First-principles data

r2SCAN meta-GGA predicts that Cs₂PoBr₆ in Fm-3m, #225 has a lattice constant a of 11.16 Å, a density of 4.563 g/cm³ and a mean distance to the nearest neighbour of 3.035 Å. In experiments on it, a = 10.99 Å (face-centered cubic) and the density is 4.75 g/cm³ (face-centered cubic).
r2SCAN+SOC gives WTiZnBa₃O₉ in P6₃mc, #186 a valence spin splitting of 0.00 meV and a conduction spin splitting of 0.00 meV.
MACE-MPA-0 (machine-learned potential) gives Ba₃Sb₂P in P-62m, #189 an elastic constant C44 of 19.26 GPa, a Poisson's ratio (Hill average) of 0.280, a longitudinal speed of sound in a polycrystal of 3.338 km/s, a transverse speed of sound in a polycrystal of 1.844 km/s and an elastic Debye temperature of 179.0 K.
r2SCAN+rVV10 predicts that Mo2Te3 in P-1 has a volume of 26.5 Å³/atom.
r2SCAN meta-GGA predicts that Au₄HfMg₃ in P4/mmm, #123 (remark: metallic, and in good metals electrons carry most of the heat) has a bulk over shear modulus of 2.78, a longitudinal sound speed of 3.52 km/s, a transverse sound speed of 1.74 km/s, a mean sound speed of 1.95 km/s, a Debye temperature of 222 K and a minimum lattice thermal conductivity of 0.57 W/(m K).
r2SCAN+rVV10 gives Zr₂SeS₃ in Pmn2₁, #31 (at 300 K) a median speed (heat carriers along the best direction) of 3.0 km/s and a median lifetime (heat carriers along the best direction) of 20 ps.
r2SCAN+rVV10 with HSE06 band edges gives Se on S's site in r-BS in R-3m (in the growth that favours it most) a formation energy with Fermi level in mid gap of 0.08 eV.
PBE0 predicts that cubic V₂FeO₄ (remark: in the listed cell's axes, as a mean over any domains of the calculated I4_1/amd structure) has an elastic constant C11 of 241 GPa, an elastic constant C12 of 160 GPa, an elastic constant C13 of 160 GPa, an elastic constant C33 of 241 GPa, an elastic constant C44 of 86.0 GPa and an elastic constant C66 of 86.0 GPa.
r2SCAN meta-GGA predicts that indium monobismuthide in P4/nmm, #129 (-1% uniaxial strain along [110]) has a lattice constant a of 4.849 Å, a lattice constant c of 5.364 Å, a density of 8.528 g/cm³, a mean distance to the nearest neighbour of 3.084 Å, a shortest distance from Bi to its first shell of neighbours of 3.084 Å and a longest distance from Bi to its first shell of neighbours of 3.084 Å. In experiments on unstrained InBi (tetragonal PbO (B10) type, P4/nmm), a = 5 Å (X-ray diffraction).
r2SCAN meta-GGA predicts that a-Fe₅₆Ni₃₃Ta₁₁ (remark: a learned potential made the glass) has a density of 9.581 g/cm³, a mean coordination of 12.5, a mean bond length of 2.591 Å and a formation energy of 0.0528 eV/atom.
r2SCAN meta-GGA gives a-SiO₂ in contact with AlGaAs₂ (remark: a learned potential made the glass; this method failed its lab check) an insulator density of 2.308 g/cm³ and an insulator's optical permittivity of 2.179.
r2SCAN with HSE06 band edges predicts that largely disordered Cd on an a-HfO₂ substrate, interfacial oxygen 2 nm⁻² (remark: a learned potential made the glass; doubtful) has a hole barrier of 3.322 eV.
r2SCAN+rVV10 gives melt-quenched amorphous Ge₄₄Sb₂₀Te₃₀Se₆ (remark: a learned potential made the glass) a harmonic heat capacity (500 K) of 0.248 J/(g K) and a harmonic heat capacity (600 K) of 0.249 J/(g K).
r2SCAN+rVV10 predicts that La₅Se₅S in C2/m, #12 has a field gradient Vzz (S) of 0.87 ×10²¹ V/m², a field gradient's asymmetry (S) of 0.87, a quadrupole coupling size (S) of 1.46 MHz and a highest NQR line (S) of 0.815 MHz.
r2SCAN meta-GGA gives the 99Ru Mössbauer spectrum of Y2RuPt in P4/mmm an isomer shift against Ru metal (Ru) of -0.23 mm/s, a quadrupole coupling (Ru) of -0.34 mm/s, a field gradient Vzz (Ru) of -4.36 ×10²¹ V/m² and a field gradient's asymmetry (Ru) of 0.00.
r2SCAN meta-GGA gives Zn₄AuCu₈ in Pmm2, #25 a nearest neighbours (Cu–Zn) of 2.42 Å, a nearest neighbours (Cu–Cu) of 2.43 Å and a nearest neighbours (Cu–Au) of 2.53 Å.
r2SCAN+rVV10 predicts that Fr5PdO2Se in P4/mmm has a formation energy of -1.05 eV/atom.
r2SCAN meta-GGA gives Sr3MgSe2S2 in P4mm (4 + 4 superlattice) a density of 3.899 g/cm³, a mean distance to the nearest neighbour of 2.861 Å, a lattice constant a of 4.274 Å, a lattice constant c of 23.74 Å, a mean distance from S to its 6 nearest neighbours of 2.981 Å and a mean distance from Se to its 6 nearest neighbours of 3.029 Å.
r2SCAN meta-GGA predicts that GaIn₃PdSr in Cm, #8 (-0.5% uniaxial strain along [010]) has a density of states within about 0.4 eV of the Fermi level of 0.364 states/eV per atom.
r2SCAN+rVV10 gives Rb₂FrAs in Cmcm, #63 an interband ε2 (0.5 eV) of 2.8, an interband ε2 (0.75 eV) of 4.6, an interband ε2 (1 eV) of 4.8, an interband ε2 (1.25 eV) of 5.2, an interband ε2 (1.5 eV) of 6.1 and an interband ε2 (2 eV) of 6.3.
r2SCAN meta-GGA gives IrMgP in P2₁/c, #14 a states at the Fermi level of 0.13 per eV per atom.
r2SCAN+rVV10 predicts that magnesium thioindate in I-42m, #121 (at 600 K) has a lattice thermal conductivity of 3.6 W/(m K), an isotopically pure lattice thermal conductivity of 3.6 W/(m K), a lattice thermal conductivity in 100 nm grains of 2.4 W/(m K), a lattice thermal diffusivity of 2.2 mm²/s, an isochoric heat capacity of 1.62 MJ/(m³ K) and a heat capacity weighted anharmonic linewidth percent of frequency of 3.1.
r2SCAN+U predicts that Mn2SiF8 in C2/m (remark: has imaginary modes) has a most imaginary phonon frequency of -37 cm-1, a highest phonon frequency of 887 cm-1 and a highest longitudinal phonon frequency at gamma of 886 cm-1.
r2SCAN+rVV10 gives MoTlOCl4 in C2 (-1.5% biaxial strain in the (100) plane) a largest spin moment on one atom of 0.468 μB, an energy relative to the unstrained cell of 1.740 meV/atom and a mean in-plane stress, positive in tension of -0.819 GPa.
r2SCAN+rVV10 predicts that ZnMnBaP in P4/nmm, #129 has a plasma frequency of 2.42 eV, a rms Fermi velocity of 3.46 ×10⁵ m/s, a resistivity times mean free path of 33.1 ×10⁻¹⁶ Ω m², a lowest plasma frequency of 1.26 eV, a highest plasma frequency of 2.82 eV and a resistivity times mean free path along best axis of 26.1 ×10⁻¹⁶ Ω m².
r2SCAN meta-GGA predicts that In₂Mg in I4/mmm, #139 (+4.5% uniaxial strain along [110]) has a density of states within about 0.2 eV of the Fermi level of 0.413 states/eV per atom, a mean Fermi velocity of 12.02 10⁵ m/s and a uniaxial stress, positive in tension of 1.153 GPa.
r2SCAN's bands fitted to HSE06's (with spin-orbit coupling) predicts that AlTaO4 in C2/m has a band gap of the bands used, in HSE06 with spin-orbit coupling of 5.75 eV.
r2SCAN meta-GGA gives AlCu₂Pt₆ in P4₂/mnm, #136 a mean interband ε2 from 800 to 2500 nm of 72.
r2SCAN meta-GGA gives Zn₈Pd in I4/mmm, #139 a states at the Fermi level per eV per atom of its element (Pd 4d) of 0.085 and a states at the Fermi level per eV per atom of its element (Zn 3d) of 0.005.
rev-vdW-DF2 gives PtTiTe₄ in P2/m, #10 (at 4 GPa) a density of states within about 0.2 eV of the Fermi level of 0.642 states/eV per atom.
r2SCAN meta-GGA gives Ta5Cr in C2/m a formation energy of 0.07 eV/atom.
r2SCAN+U+rVV10 gives Tl2MnBr4Cl in P4/mmm a states at the Fermi level per eV per atom of its element (Tl 6s) of 0.002, a states at the Fermi level per eV per atom of its element (Tl 6p) of 0.004, a states at the Fermi level per eV per atom of its element (Mn 3d) of 0.33, a states at the Fermi level per eV per atom of its element (Br 4p) of 0.18 and a states at the Fermi level per eV per atom of its element (Cl 3p) of 0.17.